{"formula": "orthorhombic CdS2Zn", "sg": "Pmn21", "xc": "r2SCAN shifted to the HSE06 gap", "zero-frequency electronic refractive index": 2.29, "clamped-ion dielectric permittivity ε(∞)": 5.24, "refractive index n (λ = 589 nm)": 2.41, "birefringence in the long-wavelength limit": 0.031, "birefringence Δn at 589 nm": 0.031, "E_onset (direct absorption, α = 1/μm) [eV]": 2.71}
{"formula": "tetragonal O8SrThV2", "sg": "I-4m2", "xc": "r2SCAN shifted to the HSE06 gap", "zero-frequency electronic refractive index": 2.00, "clamped-ion dielectric permittivity ε(∞)": 3.99, "refractive index n (λ = 589 nm)": 2.05, "birefringence in the long-wavelength limit": 0.165, "birefringence Δn at 589 nm": 0.179, "Abbe value": 27}